Formula	Space group	Method	Result	experiment
Nb₂SrS₄	Pbcm	DFT (r2SCAN)	band gap pressure coefficient 13.7 meV/GPa; computed hydrostatic deformation potential of the gap (dE_g/dlnV) -1.13 eV; bulk modulus 83.0 GPa	-
Zn₂InO₆P	C2/c	DFT (r2SCAN)	band gap pressure coefficient 17.0 meV/GPa; computed hydrostatic deformation potential of the gap (dE_g/dlnV) -2.09 eV; computed aV (lowest direct gap) -2.01 eV; bulk modulus 123 GPa	-
RhSrF₆	R-3	DFT (r2SCAN)	band gap pressure coefficient -38.2 meV/GPa; computed hydrostatic deformation potential of the gap (dE_g/dlnV) 0.56 eV; computed aV (lowest direct gap) 0.24 eV; fractional change in magnetic moment per fractional change in volume 0.03; bulk modulus 14.7 GPa	-
PtZrGe	F-43m	DFT (r2SCAN)	band gap pressure coefficient 11.8 meV/GPa; computed hydrostatic deformation potential of the gap (dE_g/dlnV) -1.85 eV; bulk modulus 157 GPa	-
Cd₄Se₃S	Pmn2₁	r2SCAN+rVV10	band gap pressure coefficient 41.7 meV/GPa; computed hydrostatic deformation potential of the gap (dE_g/dlnV) -2.34 eV; computed aV (lowest direct gap) -2.34 eV; bulk modulus 56.1 GPa	-
Al₃Na₄Ge₃O₁₂I	P-43n	DFT (r2SCAN)	band gap pressure coefficient 76.4 meV/GPa; computed hydrostatic deformation potential of the gap (dE_g/dlnV) -4.43 eV; computed aV (lowest direct gap) -4.43 eV; bulk modulus 57.9 GPa	-
C12H28N6NiS2	P-1	r2SCAN+rVV10	band gap pressure coefficient -92.1 meV/GPa; computed hydrostatic deformation potential of the gap (dE_g/dlnV) 1.06 eV; computed aV (lowest direct gap) -0.40 eV; bulk modulus 11.5 GPa	-
C₁₈H₁₅Cl₆NO₅	P1	r2SCAN+rVV10	band gap pressure coefficient -58.0 meV/GPa; computed hydrostatic deformation potential of the gap (dE_g/dlnV) 0.72 eV; computed aV (lowest direct gap) 0.64 eV; bulk modulus 12.4 GPa	-
zinc-blende ZnSe	F-43m	DFT (r2SCAN)	band gap pressure coefficient 65.9 meV/GPa; computed hydrostatic deformation potential of the gap (dE_g/dlnV) -4.29 eV; computed aV (lowest direct gap) -4.29 eV; bulk modulus 65.2 GPa	pressure slope of the gap 67 meV/GPa (direct gap, linear coefficient of quadratic fit), bulk modulus 62 GPa (zincblende, ultrasonic)
alpha-PbCsI₃	-	r2SCAN+rVV10	band gap pressure coefficient -196 meV/GPa; computed hydrostatic deformation potential of the gap (dE_g/dlnV) 3.62 eV; computed aV (lowest direct gap) 3.62 eV; bulk modulus 18.5 GPa	PbCsI3 (orthorhombic Pnma): bulk modulus 27.7 GPa (298 K, synchrotron XRD)
NaSeH	R3m	DFT (r2SCAN)	band gap pressure coefficient 121 meV/GPa; computed hydrostatic deformation potential of the gap (dE_g/dlnV) -2.43 eV; computed aV (lowest direct gap) -2.43 eV; bulk modulus 20.0 GPa	-
olivine-type Mn2SiS4	Pnma	DFT (r2SCAN)	band gap pressure coefficient -57.1 meV/GPa; computed hydrostatic deformation potential of the gap (dE_g/dlnV) 3.46 eV; computed aV (lowest direct gap) 3.46 eV; fractional change in magnetic moment per fractional change in volume 0.17; bulk modulus 60.6 GPa	-
Ga₅CuS₈	C2	DFT (r2SCAN)	band gap pressure coefficient 63.9 meV/GPa; computed hydrostatic deformation potential of the gap (dE_g/dlnV) -3.31 eV; computed aV (lowest direct gap) -3.31 eV; bulk modulus 51.9 GPa	-
SiO₂	I-42d	DFT (r2SCAN)	band gap pressure coefficient 169 meV/GPa; computed hydrostatic deformation potential of the gap (dE_g/dlnV) -3.90 eV; computed aV (lowest direct gap) -3.90 eV; bulk modulus 23.1 GPa	SiO2 (amorphous, fused silica): bulk modulus 38 GPa
RhSbP	P2₁/c	DFT (r2SCAN)	band gap pressure coefficient 8.6 meV/GPa; computed hydrostatic deformation potential of the gap (dE_g/dlnV) -1.22 eV; computed aV (lowest direct gap) -2.53 eV; bulk modulus 142 GPa	-
ZnKBP₂O₈	C2/c	DFT (r2SCAN)	band gap pressure coefficient 73.8 meV/GPa; computed hydrostatic deformation potential of the gap (dE_g/dlnV) -2.84 eV; computed aV (lowest direct gap) -2.92 eV; bulk modulus 38.5 GPa	-
In₃KCs₂F₁₂	R-3m	DFT (r2SCAN)	band gap pressure coefficient 29.9 meV/GPa; computed hydrostatic deformation potential of the gap (dE_g/dlnV) -0.67 eV; computed aV (lowest direct gap) -0.81 eV; bulk modulus 22.4 GPa	-
InTiF4	C2/c	r2SCAN+U	band gap pressure coefficient 28.6 meV/GPa; computed hydrostatic deformation potential of the gap (dE_g/dlnV) -0.92 eV; computed aV (lowest direct gap) -0.94 eV; fractional change in magnetic moment per fractional change in volume -0.03; bulk modulus 32.3 GPa	-
PtCdF₆	R-3	DFT (r2SCAN)	band gap pressure coefficient 65.7 meV/GPa; computed hydrostatic deformation potential of the gap (dE_g/dlnV) -2.05 eV; computed aV (lowest direct gap) -2.05 eV; bulk modulus 31.1 GPa	-
Ca₂SrBaSb₂O	I4mm	r2SCAN+rVV10	band gap pressure coefficient -52.4 meV/GPa; computed hydrostatic deformation potential of the gap (dE_g/dlnV) 2.40 eV; computed aV (lowest direct gap) 2.40 eV; bulk modulus 45.8 GPa	-
Bi2FeO(SeO3)2Cl3	P21/m	r2SCAN+U+rVV10	band gap pressure coefficient -10.6 meV/GPa; computed hydrostatic deformation potential of the gap (dE_g/dlnV) 0.48 eV; computed aV (lowest direct gap) 0.39 eV; fractional change in magnetic moment per fractional change in volume 0.02; bulk modulus 45.3 GPa	-
Mo₂MgLa₄O₁₂	P-1	r2SCAN+U	band gap pressure coefficient -16.2 meV/GPa; computed hydrostatic deformation potential of the gap (dE_g/dlnV) 1.71 eV; computed aV (lowest direct gap) 1.67 eV; fractional change in magnetic moment per fractional change in volume 0.33; bulk modulus 106 GPa	-
Hg₃AsS₄Br	P6₃mc	DFT (r2SCAN)	band gap pressure coefficient -54.1 meV/GPa; computed hydrostatic deformation potential of the gap (dE_g/dlnV) 1.12 eV; computed aV (lowest direct gap) 0.81 eV; bulk modulus 20.8 GPa	-